HSE06 with spin–orbit coupling run on ScRh3C (Pm-3m) finished: intrinsic Seebeck coefficient at 300 K with DOS scattering = 90 uV/K, intrinsic Seebeck coefficient at 600 K with DOS scattering = 53 uV/K, intrinsic Seebeck coefficient at 900 K with DOS scattering = 35 uV/K
HSE06 with spin–orbit coupling run on monoclinic Sn2AuAs3 (Cc) finished: intrinsic Seebeck coefficient at 300 K with DOS scattering = -20 uV/K, intrinsic Seebeck coefficient at 600 K with DOS scattering = -41 uV/K, intrinsic Seebeck coefficient at 900 K with DOS scattering = -46 uV/K
r2SCAN with spin–orbit coupling run on Ag4Bi3InS8 (R-3m) (remark: The undoped crystal's own electrons and holes change the coefficient by 10 μV/K or more up to 10²⁰ per cm³ at 300 K, up to 10²¹ at 600 K and up to 10²¹ at 900 K, and the second set's often at heavier doping and lower temperature too. Those values hang on the overlap, and on giving electrons and holes the same relaxation time. r2SCAN can close a real gap. HSE06 gives these bands a gap of 0.06 eV) finished: intrinsic Seebeck coefficient at 300 K with DOS scattering = -85 uV/K, intrinsic Seebeck coefficient at 600 K with DOS scattering = -86 uV/K, intrinsic Seebeck coefficient at 900 K with DOS scattering = -74 uV/K
HSE06 with spin–orbit coupling run on InGa2Sb3 (Cc) finished: intrinsic Seebeck coefficient at 300 K with DOS scattering = -651 uV/K, intrinsic Seebeck coefficient at 600 K with DOS scattering = -314 uV/K, intrinsic Seebeck coefficient at 900 K with DOS scattering = -217 uV/K
r2SCAN with spin–orbit coupling run on hexagonal Ca3IrC3N3 (P63/m) (remark: The undoped crystal's own electrons and holes change the coefficient by 10 μV/K or more up to 10¹⁸ per cm³ at 600 K and up to 10¹⁹ at 900 K, and the second set's often at heavier doping and lower temperature too. Those values, of which some even have their sign reversed, hang on the gap, and on giving electrons and holes the same relaxation time. r2SCAN usually makes a gap too narrow. HSE06 gives these bands a gap of 1.43 eV) finished: intrinsic Seebeck coefficient at 600 K with DOS scattering = -782 uV/K, intrinsic Seebeck coefficient at 900 K with DOS scattering = -526 uV/K
r2SCAN with spin–orbit coupling run on monoclinic HgAg2GeTeS3 (Cm) (remark: The undoped crystal's own electrons and holes change the coefficient by 10 μV/K or more up to 10¹⁸ per cm³ at 300 K, up to 10¹⁹ at 600 K and up to 10²⁰ at 900 K, and the second set's often at heavier doping and lower temperature too. Those values, of which some even have their sign reversed, hang on the gap, and on giving electrons and holes the same relaxation time. r2SCAN usually makes a gap too narrow. HSE06 gives these bands a gap of 0.80 eV) finished: intrinsic Seebeck coefficient at 300 K with DOS scattering = -428 uV/K, intrinsic Seebeck coefficient at 600 K with DOS scattering = -205 uV/K, intrinsic Seebeck coefficient at 900 K with DOS scattering = -140 uV/K
r2SCAN with spin–orbit coupling run on monoclinic AlCuTeS (Cc) finished: intrinsic Seebeck coefficient at 900 K with DOS scattering = -616 uV/K
HSE06 with spin–orbit coupling run on orthorhombic NiTaB2 (Pnma) finished: intrinsic Seebeck coefficient at 300 K with DOS scattering = -7 uV/K, intrinsic Seebeck coefficient at 600 K with DOS scattering = -13 uV/K, intrinsic Seebeck coefficient at 900 K with DOS scattering = -12 uV/K
r2SCAN with spin–orbit coupling run on hexagonal PdNiSi (P-62m) (remark: The undoped crystal's own electrons and holes change the coefficient by 10 μV/K or more up to 10²¹ per cm³ at 300 K, up to 10²¹ at 600 K and up to 10²¹ at 900 K, and the second set's often at heavier doping and lower temperature too. Those values hang on the overlap, and on giving electrons and holes the same relaxation time) finished: intrinsic Seebeck coefficient at 300 K with DOS scattering = 0 uV/K, intrinsic Seebeck coefficient at 600 K with DOS scattering = -5 uV/K, intrinsic Seebeck coefficient at 900 K with DOS scattering = -17 uV/K
HSE06 with spin–orbit coupling run on orthorhombic InYBa2Te5 (Cmc21) finished: intrinsic Seebeck coefficient at 600 K with DOS scattering = -776 uV/K, intrinsic Seebeck coefficient at 900 K with DOS scattering = -560 uV/K
HSE06 with spin–orbit coupling run on cubic Ni3Zr3Sb4 (I-43d) finished: intrinsic Seebeck coefficient at 300 K with DOS scattering = -881 uV/K, intrinsic Seebeck coefficient at 600 K with DOS scattering = -464 uV/K, intrinsic Seebeck coefficient at 900 K with DOS scattering = -313 uV/K
r2SCAN with spin–orbit coupling run on hexagonal AgYSi (P-62m) (remark: The undoped crystal's own electrons and holes change the coefficient by 10 μV/K or more up to 10²⁰ per cm³ at 300 K, up to 10²¹ at 600 K and up to 10²¹ at 900 K, and the second set's often at heavier doping and lower temperature too. Those values, of which some even have their sign reversed, hang on the overlap, and on giving electrons and holes the same relaxation time. r2SCAN can close a real gap. HSE06 gives these bands no gap) finished: intrinsic Seebeck coefficient at 300 K with DOS scattering = -29 uV/K, intrinsic Seebeck coefficient at 600 K with DOS scattering = -32 uV/K, intrinsic Seebeck coefficient at 900 K with DOS scattering = -28 uV/K
r2SCAN with spin–orbit coupling run on hexagonal CdCaGe (P-62m) (remark: The undoped crystal's own electrons and holes change the coefficient by 10 μV/K or more up to 10²⁰ per cm³ at 300 K, up to 10²⁰ at 600 K and up to 10²⁰ at 900 K, and the second set's often at heavier doping and lower temperature too. Those values, of which some even have their sign reversed, hang on the overlap, and on giving electrons and holes the same relaxation time. r2SCAN can close a real gap. HSE06 gives these bands no gap) finished: intrinsic Seebeck coefficient at 300 K with DOS scattering = 17 uV/K, intrinsic Seebeck coefficient at 600 K with DOS scattering = 18 uV/K, intrinsic Seebeck coefficient at 900 K with DOS scattering = 8 uV/K
HSE06 with spin–orbit coupling run on orthorhombic ordered HgTe0.75Se0.25 (Pmn21) finished: intrinsic Seebeck coefficient at 300 K with DOS scattering = -108 uV/K, intrinsic Seebeck coefficient at 600 K with DOS scattering = -85 uV/K, intrinsic Seebeck coefficient at 900 K with DOS scattering = -72 uV/K
r2SCAN with spin–orbit coupling run on orthorhombic CuCaAsO4 (Imma) finished: intrinsic Seebeck coefficient at 900 K with DOS scattering = -926 uV/K
r2SCAN with spin–orbit coupling run on TiGeTe4 (Cmc21) (remark: The undoped crystal's own electrons and holes change the coefficient by 10 μV/K or more up to 10¹⁸ per cm³ at 300 K, up to 10¹⁹ at 600 K and up to 10²⁰ at 900 K, and the second set's often at heavier doping and lower temperature too. Those values hang on the gap, and on giving electrons and holes the same relaxation time. r2SCAN usually makes a gap too narrow) finished: intrinsic Seebeck coefficient at 300 K with DOS scattering = 290 uV/K, intrinsic Seebeck coefficient at 600 K with DOS scattering = 146 uV/K, intrinsic Seebeck coefficient at 900 K with DOS scattering = 103 uV/K
HSE06 with spin–orbit coupling run on Ba2CaGa2As4 (C2/m) finished: intrinsic Seebeck coefficient at 300 K with DOS scattering = -811 uV/K, intrinsic Seebeck coefficient at 600 K with DOS scattering = -414 uV/K, intrinsic Seebeck coefficient at 900 K with DOS scattering = -296 uV/K
HSE06 with spin–orbit coupling run on rhombohedral Sn3Bi2Se6 (R-3m) finished: intrinsic Seebeck coefficient at 300 K with DOS scattering = -88 uV/K, intrinsic Seebeck coefficient at 600 K with DOS scattering = -48 uV/K, intrinsic Seebeck coefficient at 900 K with DOS scattering = -61 uV/K
r2SCAN with spin–orbit coupling run on monoclinic RhSi (rhodium monosilicide) (P21/c) (remark: The undoped crystal's own electrons and holes change the coefficient by 10 μV/K or more up to 10²⁰ per cm³ at 300 K, up to 10²¹ at 600 K and up to 10²¹ at 900 K, and the second set's often at heavier doping and lower temperature too. Those values, of which some even have their sign reversed, hang on the overlap, and on giving electrons and holes the same relaxation time. HSE06 gives these bands no gap) finished: intrinsic Seebeck coefficient at 300 K with DOS scattering = 7 uV/K, intrinsic Seebeck coefficient at 600 K with DOS scattering = 19 uV/K, intrinsic Seebeck coefficient at 900 K with DOS scattering = 21 uV/K
r2SCAN with spin–orbit coupling run on cubic Co2ZnSe4 (Fd-3m) (remark: The undoped crystal's own electrons and holes change the coefficient by 10 μV/K or more up to 10¹⁸ per cm³ at 300 K, up to 10²⁰ at 600 K and up to 10²⁰ at 900 K, and the second set's often at heavier doping and lower temperature too. Those values, of which some even have their sign reversed, hang on the gap, and on giving electrons and holes the same relaxation time. r2SCAN usually makes a gap too narrow. HSE06 gives these bands a gap of 0.91 eV) finished: intrinsic Seebeck coefficient at 300 K with DOS scattering = -221 uV/K, intrinsic Seebeck coefficient at 600 K with DOS scattering = -44 uV/K, intrinsic Seebeck coefficient at 900 K with DOS scattering = -9 uV/K
HSE06 with spin–orbit coupling run on tetragonal ordered Hg0.75Cd0.25S (I-42m) finished: intrinsic Seebeck coefficient at 600 K with DOS scattering = -644 uV/K, intrinsic Seebeck coefficient at 900 K with DOS scattering = -414 uV/K
r2SCAN with spin–orbit coupling run on monoclinic SnHgAg2Se3S (Cm) (remark: The undoped crystal's own electrons and holes change the coefficient by 10 μV/K or more up to 10¹⁸ per cm³ at 300 K, up to 10¹⁹ at 600 K and up to 10²⁰ at 900 K, and the second set's often at heavier doping and lower temperature too. Those values, of which some even have their sign reversed, hang on the gap, and on giving electrons and holes the same relaxation time. r2SCAN usually makes a gap too narrow. HSE06 gives these bands a gap of 0.57 eV) finished: intrinsic Seebeck coefficient at 300 K with DOS scattering = -200 uV/K, intrinsic Seebeck coefficient at 600 K with DOS scattering = -100 uV/K, intrinsic Seebeck coefficient at 900 K with DOS scattering = -72 uV/K